Calculated properties

Calculations on intermetallic ErMn12 (I-4m2) with DFT (r2SCAN) yield a volume of the unit cell (Z = 2) of 410.0 Å³.
With DFT (r2SCAN), we obtain for AlNbCN (C2/m) a cell volume V of 162.0 Å³ and a number of atoms in the cell of 16.
Calculations on SrZn3Ga (I4mm) with DFT (r2SCAN) yield a conventional cell volume (Z = 2) of 200.7 Å³.
Calculations on the yttrium tin germanide YSnGe (Cmcm) with DFT (r2SCAN) yield a cell volume V (12 atoms) of 286.7 Å³.
With DFT (PBEsol), we obtain for the lead tin magnesium telluride Pb2Sn2MgTe5 (R3m) a unit cell volume (hexagonal axes) of 930.9 Å³ and a number of formula units Z of 3.
With DFT (r2SCAN), we obtain for BaSn2S3 (C2/c) a cell volume V of 773.7 Å³ and a number of atoms in the cell of 24.
With DFT (r2SCAN), we obtain for the gallium scandium oxide GaScO3 (R-3c) a unit cell volume (hexagonal axes, Z = 6) of 347.8 Å³.
Calculations on the lanthanum iridium tin silicide LaIr2SnSi (I4mm) with rMS-RPBEl yield a unit cell volume of 195.9 Å³ and a number of formula units Z of 2.
With rev-vdW-DF2, we obtain for AlTlNP (P3m1) a cell volume V (Z = 1) of 70.86 Å³.
With EAM (force field), we obtain for intermetallic NiWMoAl (F-43m) a cell volume of 247.2 Å³ and a number of formula units Z of 4.
With PET-OMAD-S (machine-learned potential), we obtain for the potassium sulfide K2S (Fm-3m) a unit cell volume of 394.5 Å³, a number of atoms in the cell of 12 and a volume per atom of 32.88 Å³.
With SG4, we obtain for the tungsten tantalum vanadium carbide W2TaVC4 (R-3m) a unit cell volume (hexagonal axes) of 241.5 Å³ and a number of formula units Z of 3.
Calculations on intermetallic RuMo (R-3m) with DFT (PBE) yield a volume of the unit cell (hexagonal axes) of 89.01 Å³ and a number of formula units Z of 3.
Calculations on Mo2AsN (Pmm2) with DFT (PBEsol) yield a unit-cell volume (12 atoms) of 154.9 Å³.
Calculations on MgAl2SiP4 (Cmc21) with DFT (r2SCAN) yield a unit-cell volume of 664.0 Å³ and a number of formula units Z of 4.
Calculations on the lanthanum iron germanide La2FeGe4 (Amm2) with DFT (r2SCAN) yield a cell volume (Z = 2) of 313.0 Å³ and a volume per atom of 22.36 Å³.
Calculations on the lanthanum iron oxide LaFeO3 (R3m) with PET-OMat-S (machine-learned potential) yield a unit-cell volume (hexagonal axes) of 189.2 Å³ and a number of formula units Z of 3.
With WC, we obtain for the mercury magnesium selenide HgMgSe2 (P3m1) a unit cell volume (4 atoms) of 110.5 Å³ and a volume per atom of 27.62 Å³.
With DFT (r2SCAN), we obtain for MnMoN2 (R3m) a cell volume (hexagonal axes, Z = 3) of 120.1 Å³ and a volume per atom of 10.01 Å³.
With r2SCAN+U, we obtain for the actinium nickel chromium oxide Ac2NiCrO6 (C2/m) a unit cell volume (40 atoms) of 490.4 Å³ and a volume per atom of 12.26 Å³.
Calculations on intermetallic AgHg2Ga (R3m) with DFT-LDA yield a unit-cell volume (hexagonal axes) of 230.1 Å³, a number of formula units Z of 3 and a volume per atom of 19.17 Å³.
With DFT (r2SCAN), we obtain for the calcium silver copper arsenide Ca2AgCuAs2 (P-6m2) a volume of the unit cell of 127.1 Å³, a number of atoms in the cell of 6 and a volume per atom of 21.19 Å³.
Calculations on the scandium titanium nitride ScTi3N4 (Pm-3m) with DFT (PBE) yield a unit cell volume of 79.89 Å³, a number of formula units Z of 1 and a volume per atom of 9.987 Å³.
Calculations on the platinum tin phosphide PtSn3P2 (P1) with DFT (PBEsol) yield a cell volume (Z = 2) of 270.2 Å³.
With DFT (r2SCAN), we obtain for A15 Nb3Ir a unit cell volume of 136.6 Å³ and a number of formula units Z of 2.
Calculations on Na2H6SeSO10 (P1) with MACE-MPA-0 (machine-learned potential) yield a cell volume (20 atoms) of 239.6 Å³.
With DFT (PBE), we obtain for Ba(IO3)2 (R3) a unit-cell volume (hexagonal axes, Z = 3) of 617.5 Å³.
Calculations on Na2Y2NpSe6 (C2/m) with r2SCAN+rVV10 yield a unit cell volume (Z = 2) of 602.1 Å³.
Calculations on C6H4N2Se (P21/c) with r2SCAN+rVV10 yield a unit cell volume of 608.4 Å³ and a number of formula units Z of 4.
Calculations on intermetallic TiAu2Zn (P4/mmm) with DFT (PBEsol) yield a conventional cell volume of 63.38 Å³ and a number of atoms in the cell of 4.
Calculations on the titanium molybdenum nitride TiMoN2 (P63/mmc) with DFT-LDA yield a conventional cell volume (8 atoms) of 75.56 Å³ and a volume per atom of 9.444 Å³.
Calculations on Zr4CuSi4 (C2/m) with DFT (r2SCAN) yield a cell volume V of 305.1 Å³ and a number of formula units Z of 2.